LAK gives YCuNiB2C (I-4m2) a unit-cell volume of 137.6 Å³ and a number of formula units Z of 2.
r²SCAN+D3(BJ) predicts that La2Se3 (P-3m1) has a unit-cell volume (5 atoms) of 149.2 Å³ and a volume per atom of 29.85 Å³.